Computed values

1. Mn4Au3AgO12 (Im-3): DFT-r2SCAN (remark: another spin order may be lower) magnetic moment per formula unit 14.08 μB
2. L12 TaRh3: vdW-DF3-opt2 magnetic moment per formula unit 0.00 μB
3. Au2 V1 (Cmcm): PBE+D3 (remark: in its own antiferromagnetic order) magnetic moment per formula unit 0.00 μB
4. Pd3 V1 (P63/mmc): DFT-r2SCAN (remark: other calculations of this phase find no net moment) magnetic moment per formula unit 1.29 μB